Calculated properties

We ran r2SCAN on ZnCrSnSe4 (space group Imma) and found that its shear modulus G is 25.6 GPa, its Young's modulus E is 67.9 GPa, its Poisson's ratio σ is 0.32, its ρ is 5.61 g/cm³, its bulk modulus B is 64.4 GPa and its elastic anisotropy (universal index) is 0.72.